DFT results

La$_{3}$Rh$_{2}$NiSn$_{3}$ (P-62m, #189); DFT-PBEsol; unit cell volume 196.9 Å³; number of atoms in the cell 9; volume per atom 21.88 Å³
CeSeF (P4/nmm, #129); vdW-DF2; cell volume 130.1 Å³; number of atoms in the cell 6
Ag$_{2}$Zn$_{3}$ (P-3m1, #164); SOGGA; unit cell volume (5 atoms) 83.51 Å³
Ga2PSb (P-4m2); DFT-PBEsol; volume of the unit cell 96.18 Å³; number of formula units Z 1; volume per atom 24.05 Å³